formula & theory & remark & result \\
\hline
NbSe2/SnO monolayer & r2SCAN+rVV10 & - & ideal work of separation (unrelaxed) 0.264 J m-2; sheet-to-surface distance 3.438 Å; WF of the contact 5.795 eV; E_vac(with sheet) − E_vac(without sheet) -0.602 eV \\
ZrN (100)/ZrS2 monolayer & r2SCAN+rVV10 & - & ideal work of separation (unrelaxed) 1.96 J m-2; sheet-to-surface distance 2.65 Å; WF of the contact 2.17 eV; E_vac(with sheet) − E_vac(without sheet) 3.03 eV \\
monolayer BiOCl on HfTe2 & r2SCAN+rVV10 & - & ideal work of separation (unrelaxed) 0.206 J m-2; sheet-to-surface distance 3.439 Å; WF of the contact 4.852 eV; E_vac(with sheet) − E_vac(without sheet) -0.013 eV \\
V (100)/phosphorene monolayer & r2SCAN+rVV10 & the sheet didn't stay whole & ideal work of separation (unrelaxed) 7.12 J m-2; sheet-to-surface distance 1.35 Å; WF of the contact 3.80 eV; E_vac(with sheet) − E_vac(without sheet) 1.11 eV \\
TaC (100)/ZrS3 monolayer & r2SCAN+rVV10 & - & ideal work of separation (unrelaxed) 0.791 J m-2; sheet-to-surface distance 2.95 Å; WF of the contact 3.67 eV; E_vac(with sheet) − E_vac(without sheet) 1.00 eV \\
HfN (100)/ZrS2 monolayer & r2SCAN+rVV10 & - & ideal work of separation (unrelaxed) 2.174 J m-2; sheet-to-surface distance 2.59 Å; WF of the contact 2.244 eV; E_vac(with sheet) − E_vac(without sheet) 2.954 eV \\
Mo (110)/GeSe monolayer & r2SCAN+rVV10 & the sheet didn't stay whole & ideal work of separation (unrelaxed) 4.32 J m-2; sheet-to-surface distance 2.17 Å; WF of the contact 4.67 eV; E_vac(with sheet) − E_vac(without sheet) 0.318 eV \\
Cu (110)/SnSe monolayer & r2SCAN+rVV10 & the sheet didn't stay whole & ideal work of separation (unrelaxed) 1.48 J m-2; sheet-to-surface distance 1.96 Å; WF of the contact 4.46 eV; E_vac(with sheet) − E_vac(without sheet) -0.434 eV \\
RhTe2/Bi2Te3 monolayer & r2SCAN+rVV10 & - & ideal work of separation (unrelaxed) 0.320 J m-2; sheet-to-surface distance 3.271 Å; WF of the contact 5.200 eV \\
In (001)/BiOI monolayer & r2SCAN+rVV10 & - & ideal work of separation (unrelaxed) 0.315 J m-2; sheet-to-surface distance 3.509 Å; WF of the contact 3.942 eV; E_vac(with sheet) − E_vac(without sheet) 0.381 eV \\
monolayer PtTe2 on HfTe2 & r2SCAN+rVV10 & - & ideal work of separation (unrelaxed) 0.256 J m-2; sheet-to-surface distance 3.64 Å; WF of the contact 4.84 eV; E_vac(with sheet) − E_vac(without sheet) -0.0760 eV \\
TiC (100)/InSe monolayer & r2SCAN+rVV10 & - & ideal work of separation (unrelaxed) 0.361 J m-2; sheet-to-surface distance 3.212 Å; WF of the contact 4.638 eV; E_vac(with sheet) − E_vac(without sheet) -0.033 eV \\
VN (100)/α-In2Se3 monolayer (tetrahedral In down) & r2SCAN+rVV10 & - & ideal work of separation (unrelaxed) 0.425 J m-2; sheet-to-surface distance 3.10 Å; WF of the contact 3.80 eV; E_vac(with sheet) − E_vac(without sheet) 1.58 eV \\
Pb (111)/GaTe monolayer & r2SCAN+rVV10 & - & ideal work of separation (unrelaxed) 0.329 J m-2; sheet-to-surface distance 3.51 Å; WF of the contact 3.85 eV; E_vac(with sheet) − E_vac(without sheet) 0.0955 eV \\
Au (110)/HfS2 monolayer & r2SCAN+rVV10 & - & ideal work of separation (unrelaxed) 0.727 J m-2; sheet-to-surface distance 2.416 Å; WF of the contact 5.036 eV; E_vac(with sheet) − E_vac(without sheet) 0.053 eV \\